Mg2Mn12P7 (P-6)
functional: DFT-r2SCAN
elastic constant (C11): 194 GPa
elastic constant (C12): 58.7 GPa
elastic constant (C13): 58.4 GPa
elastic constant (C33): 164 GPa
elastic constant (C44): 78.5 GPa

BaIn3Sn2 (C2/m)
functional: DFT-r2SCAN
elastic constant (C46): 3.0 GPa

NiRhO2 (nickel rhodium oxide) (R-3m, #166)
functional: r2SCAN+U
elastic constant (C11): 229 GPa
elastic constant (C12): 82.8 GPa
elastic constant (C13): 128 GPa
elastic constant (C33): 600 GPa
elastic constant (C44): 68.3 GPa
elastic constant (C14): -7.3 GPa

La2GaSb (lanthanum gallium antimonide) (Cmcm, #63)
functional: r2SCAN+rVV10
elastic constant (C11): 105 GPa
elastic constant (C12): 32.5 GPa
elastic constant (C13): 48.8 GPa
elastic constant (C22): 65.8 GPa
elastic constant (C23): 25.9 GPa
elastic constant (C33): 96.7 GPa

Ag-Al compound Ag5Al6 (Cm, #8)
functional: DFT-r2SCAN
elastic constant (C46): -6.8 GPa

Sr-Zn-Sn-Bi compound Sr2Zn4Sn3Bi (P-4m2, #115)
functional: DFT-r2SCAN
elastic constant (C11): 65.3 GPa
elastic constant (C12): 50.4 GPa
elastic constant (C13): 33.4 GPa
elastic constant (C33): 89.2 GPa
elastic constant (C44): 25.1 GPa
elastic constant (C66): 21.6 GPa

nickel phosphorus triselenide (C2/m, #12)
functional: r2SCAN+rVV10
elastic constant (C44): 8.5 GPa
elastic constant (C55): 7.5 GPa
elastic constant (C66): 48.5 GPa
elastic constant (C15): 2.0 GPa
elastic constant (C25): -1.8 GPa
elastic constant (C35): 0.1 GPa

GeTe (R-3m)
functional: r2SCAN+rVV10
elastic constant (C11): 97.6 GPa
elastic constant (C12): 21.1 GPa
elastic constant (C13): 7.1 GPa
elastic constant (C33): 31.4 GPa
elastic constant (C44): 11.5 GPa
elastic constant (C14): -0.2 GPa

SrPdAl11 (C2/m)
functional: DFT-r2SCAN
elastic constant (C44): 47.7 GPa
elastic constant (C55): 36.8 GPa
elastic constant (C66): 47.0 GPa
elastic constant (C15): -1.8 GPa
elastic constant (C25): -9.3 GPa
elastic constant (C35): 2.1 GPa

Ca5Zn2Sn5 (Immm)
functional: DFT-r2SCAN
elastic constant (C11): 106 GPa
elastic constant (C12): 19.9 GPa
elastic constant (C13): 31.5 GPa
elastic constant (C22): 86.7 GPa
elastic constant (C23): 26.2 GPa
elastic constant (C33): 66.9 GPa

Ba3Bi2S7 (barium bismuth sulfide) (C2/m, #12)
functional: r2SCAN+rVV10
elastic constant (C44): 14.9 GPa
elastic constant (C55): 19.6 GPa
elastic constant (C66): 17.6 GPa
elastic constant (C15): -4.5 GPa
elastic constant (C25): 0.2 GPa
elastic constant (C35): -1.3 GPa

Er3GaS6 (erbium gallium sulfide) (Cmc2_1, #36)
functional: DFT-r2SCAN
elastic constant (C11): 151 GPa
elastic constant (C12): 38.3 GPa
elastic constant (C13): 44.9 GPa
elastic constant (C22): 123 GPa
elastic constant (C23): 36.1 GPa
elastic constant (C33): 150 GPa

Sr-Au-Ga-Al compound Sr2Au3Ga4Al (P-4m2, #115)
functional: DFT-r2SCAN
elastic constant (C11): 120 GPa
elastic constant (C12): 36.3 GPa
elastic constant (C13): 65.3 GPa
elastic constant (C33): 112 GPa
elastic constant (C66): 23.0 GPa

Ti2Nb2GaC3 (titanium niobium gallium carbide) (P6_3/mmc, #194)
functional: DFT-r2SCAN
elastic constant (C11): 414 GPa
elastic constant (C12): 97.2 GPa
elastic constant (C13): 118 GPa
elastic constant (C33): 331 GPa
elastic constant (C44): 141 GPa

Cu2MnSnTe2S2 (C2, #5)
functional: DFT-r2SCAN
elastic constant (C44): 31.2 GPa
elastic constant (C55): 21.0 GPa
elastic constant (C66): 31.5 GPa
elastic constant (C15): -6.5 GPa
elastic constant (C25): 1.2 GPa
elastic constant (C35): 8.7 GPa

SrCaPt2Sn4 (Amm2)
functional: DFT-r2SCAN
elastic constant (C11): 100 GPa
elastic constant (C12): 77.7 GPa
elastic constant (C13): 36.0 GPa
elastic constant (C22): 136 GPa
elastic constant (C23): 42.9 GPa
elastic constant (C33): 78.9 GPa

Sr2NiRhIn4 (Amm2)
functional: DFT-r2SCAN
elastic constant (C11): 102 GPa
elastic constant (C12): 58.0 GPa
elastic constant (C13): 31.3 GPa
elastic constant (C22): 103 GPa
elastic constant (C23): 37.4 GPa
elastic constant (C33): 57.3 GPa

SrY2IrO6 (P21/c)
functional: DFT-r2SCAN
elastic constant (C11): 228 GPa
elastic constant (C12): 113 GPa
elastic constant (C13): 79.9 GPa
elastic constant (C22): 283 GPa
elastic constant (C23): 75.5 GPa
elastic constant (C33): 130 GPa

C2H8CdCl3N (P21/c)
functional: r2SCAN+rVV10
elastic constant (C46): 1.1 GPa

V4InC3 (P63/mmc)
functional: DFT-r2SCAN
elastic constant (C11): 459 GPa
elastic constant (C12): 117 GPa
elastic constant (C13): 112 GPa
elastic constant (C33): 387 GPa
elastic constant (C44): 148 GPa

ZrCrB4 (Cmmm)
functional: DFT-r2SCAN
elastic constant (C44): 222 GPa
elastic constant (C55): 220 GPa
elastic constant (C66): 230 GPa

C14H8Cd3N10S6 (P-1)
functional: r2SCAN+rVV10
elastic constant (C24): -0.3 GPa
elastic constant (C25): -0.7 GPa
elastic constant (C26): -2.0 GPa
elastic constant (C34): 3.4 GPa
elastic constant (C35): -1.5 GPa
elastic constant (C36): -1.0 GPa

Zr-V-Mn compound Zr4V3Mn5 (Amm2, #38)
functional: DFT-r2SCAN
elastic constant (C11): 129 GPa
elastic constant (C12): 26.9 GPa
elastic constant (C13): 36.9 GPa
elastic constant (C22): 205 GPa
elastic constant (C23): 31.3 GPa
elastic constant (C33): 170 GPa

Nb3VMn8 (P1)
functional: DFT-r2SCAN
elastic constant (C24): 8.2 GPa
elastic constant (C25): 10.4 GPa
elastic constant (C26): -0.1 GPa
elastic constant (C34): 1.1 GPa
elastic constant (C35): -2.0 GPa
elastic constant (C36): 0.3 GPa